Computed values

| compound | space group | functional | result |
|---|---|---|---|
| BaGdZn$_2$Ge$_2$ | P6$_3$/mmc, #194 | r2SCAN, quasi-harmonic to first order, at constant pressure, with the electrons' part, if any | heat capacity at constant pressure at 300 K (r2SCAN) 148.2 J/(mol K) |
| Be$_3$CdTe$_4$ | Cm, #8 | DFT (r2SCAN) | average linear CTE at 300 K 7.938 10⁻⁶/K; mean Gruneisen parameter ⟨γ⟩ (300 K) 0.878; constant-pressure heat capacity at 300 K 177.60 J/(mol K); S(298.15 K) 256.96 J/(mol K) |
| Pt$_3$ZnSi$_5$ | C2/c, #15 | DFT (r2SCAN) | E_above_hull 0.0 meV per atom; energy of cohesion 5.16 eV/atom; DOS(E$_F$) 0.23 per eV per atom; γ$_{band}$ 4.77 mJ/(mol K²); ρ 9.15 g/cm3; DFT+SOC formation energy -0.507 eV/atom |
| MnMo$_7$ | P4/mmm, #123 | PBEsol+DMFT | electronic heat capacity coefficient 27.128 mJ/(mol K²) |